## CsIr₂As₂ (I4/mmm, #139)
r2SCAN meta-GGA results
unit cell volume (10 atoms): 241.0 Å³

## FeNi₇ (Fm3̄m, #225)
MACE-MPA-0 (machine-learned potential) results
unit cell volume (32 atoms): 352.9 Å³
volume per atom: 11.03 Å³

## Mg4SnSiO8 (F-43m)
vdW-DF-cx results
unit cell volume (56 atoms): 601.0 Å³
volume per atom: 10.73 Å³

## rock-salt NbC (Fm-3m)
DFT-LDA results
unit cell volume: 86.92 Å³
number of atoms in the cell: 8

## KCd₄Bi₃ (P4/mmm, #123)
r2SCAN meta-GGA results
cell volume: 260.3 Å³
number of atoms in the cell: 8

## CaCo₂Ge₂ (Fmmm, #69)
r2SCAN meta-GGA results
cell volume V (20 atoms): 318.5 Å³
volume per atom: 15.92 Å³

## TiNb₈Ga (R3m, #160)
r2SCAN meta-GGA results
unit cell volume (hexagonal axes, Z = 3): 527.1 Å³

## Ta2O5 (Cmmm)
SevenNet-l3i5 (machine-learned potential) results
volume of the conventional unit cell (14 atoms): 198.1 Å³
volume per atom: 14.15 Å³

## Zn3ZrTi2N6 (P31m)
PET-OMat-S+D3(BJ) (machine-learned potential) results
unit cell volume (Z = 1): 133.7 Å³

## Hf₂ZrGeO₈ (I4̄2m, #121)
PET-OMat-S (machine-learned potential) results
cell volume V (24 atoms): 266.0 Å³
volume per atom: 11.08 Å³

## Mg14NiGa (Amm2)
r2SCAN meta-GGA results
cell volume V: 665.0 Å³
number of formula units Z: 2
volume per atom: 20.78 Å³

## Au₃TaS₂Te₂ (Cmm2, #35)
DFT-LDA results
conventional cell volume: 422.7 Å³
number of atoms in the cell: 16

## Ac2O2Te (I4/mmm)
r2SCAN meta-GGA results
cell volume (10 atoms): 247.3 Å³

## SnGeTeSe (R3m)
r2SCAN+rVV10 results
unit cell volume (hexagonal axes): 330.8 Å³
number of formula units Z: 3
volume per atom: 27.57 Å³

## Ir₂CoNi (I4̄m2, #119)
r2SCAN meta-GGA results
remark: doubtful: a missing or small moment may come from starting with too little spin, or none
unit cell volume (8 atoms): 98.22 Å³

## Zr₃TiS₈ (R3̄m, #166)
PET-OMAD-S+D3(BJ) (machine-learned potential) results
volume of the unit cell (hexagonal axes): 723.1 Å³
number of formula units Z: 3